Calculated properties

| Formula | Space group | Theory | Result |
|---|---|---|---|
| monoclinic Ti5MoN6 | C2/m, monoclinic | DFT (r2SCAN) | unit cell volume 229.2 Å³; number of formula units Z 2 |
| orthorhombic FeCoP | Pnma, orthorhombic | DFT (r2SCAN) | unit cell volume 129.1 Å³; number of atoms in the cell 12 |
| triclinic Bi3SbSe8 | P1, triclinic | PET-MAD-S 1.6+D3(BJ) (machine-learned potential) | unit cell volume (12 atoms) 348.1 Å³; volume per atom 29.01 Å³ |
| rhombohedral Ge3Si3N8 | R-3m, rhombohedral | rSCAN | unit cell volume (hexagonal axes) 381.5 Å³; number of formula units Z 3; volume per atom 9.084 Å³ |
| monoclinic Sc5Zr7Ni8Cu4Sn12 | Cm, monoclinic | DFT (r2SCAN) | unit cell volume 1390 Å³; number of formula units Z 2; volume per atom 19.31 Å³ |
| tetragonal La2Sb | P4/nmm, tetragonal | DFT-PBEsol | unit cell volume (Z = 2) 190.2 Å³ |
| triclinic P4SeS | P-1, triclinic | r²SCAN+rVV10 | unit cell volume (12 atoms) 246.6 Å³ |
| monoclinic TiTaWN3 | Pm, monoclinic | MACE-MPA-0 (machine-learned potential) | unit cell volume 121.8 Å³; number of atoms in the cell 12; volume per atom 10.15 Å³ |